DFT results

Crystal & Space group & Functional & min. Ba–1NN distance [Å] & First-shell Ba bond distance (max.) [Å] \\
\hline
BaSiP2O8 & C2/m & HSE06 hybrid DFT & 2.767 & 2.976 \\